Formula & Space group & Functional & Result \\
\hline
Hf$_3$Sb$_2$ & R$\bar{3}$m, no. 166 & HSE06 & unit cell volume (hexagonal axes) 724.4 Å³; number of formula units Z 6; volume per atom 24.15 Å³ \\
InGaSb$_4$ & Pm, no. 6 & r2SCAN+rVV10 & unit cell volume 753.1 Å³; number of formula units Z 4 \\
Li3Ag & Fm-3m & r2SCAN & cell volume V 269.7 Å³; number of formula units Z 4 \\
Ti$_2$CuGa$_3$ & Fmmm, no. 69 & r2SCAN & unit cell volume (48 atoms) 712.3 Å³ \\
HfZrTi2Se8 & C222 & PBEsol & unit-cell volume (24 atoms) 561.7 Å³ \\
NaMnO$_2$ & P$\bar{1}$, no. 2 & PBEsol & unit-cell volume 42.75 Å³; number of formula units Z 1 \\
Pd$_2$In & Fd$\bar{3}$m, no. 227 & optB88-vdW & cell volume 441.0 Å³; number of atoms in the cell 24 \\
LaPt$_2$PdSi$_2$ & P$\bar{3}$m1, no. 164 & r2SCAN+SOC & volume of the conventional unit cell 108.3 Å³; number of atoms in the cell 6; volume per atom 18.04 Å³ \\
Ca$_7$Sn$_3$O$_2$ & Cmmm, no. 65 & r2SCAN & unit cell volume 563.8 Å³; number of atoms in the cell 24 \\
Cs$_2$Pb$_2$Cl$_3$Br$_3$ & P$\bar{4}$m2, no. 115 & PET-OMAD-S (machine-learned potential) & unit-cell volume 380.2 Å³; number of formula units Z 1 \\
ZrMn5Al & Pnma & r2SCAN & volume of the conventional unit cell 419.2 Å³; number of formula units Z 4 \\
Cs$_2$ScAlC$_4$O$_{12}$ & P$\bar{1}$, no. 2 & PBEsol & cell volume V 276.8 Å³; number of atoms in the cell 20 \\
Pb$_4$MgSe$_3$Te$_2$ & R$\bar{3}$m, no. 166 & r2SCAN+rVV10 & unit cell volume (hexagonal axes) 876.0 Å³; number of atoms in the cell 30 \\
RuAl$_7$ & Cmmm, no. 65 & PBEsol & unit cell volume (Z = 2) 240.6 Å³ \\
ZrW$_2$HfC$_4$ & C2/m, no. 12 & SevenNet-0 (machine-learned potential) & conventional cell volume 184.2 Å³; number of atoms in the cell 16 \\
Cs2SiCl5Br & I4mm & r2SCAN & unit cell volume (18 atoms) 558.3 Å³ \\